1. spinel manganese chromite: r2SCAN energy gain of noncollinear order over the lowest collinear state 0.0 meV per magnetic atom, energy lowering due to spin noncollinearity with the structure frozen 0.8 meV per magnetic atom, E(lowest coplanar or collinear) − E(noncoplanar) 0.0 meV per magnetic atom, energy gain of the lowest magnetic state found (collinear or noncollinear) over the trial's own order 1.9 meV per magnetic atom, net moment per magnetic atom from an unconstrained noncollinear calculation 0.07 Bohr magnetons, μ₀M (noncollinearity allowed) 0.03 T